Compound & Space group & Functional & (ρλ)_max (worst transport axis) [×10⁻¹⁶ Ω m²] \\
\hline
Ag₆InO₈(NO₃) & No. 42 & r2SCAN & 48.7 \\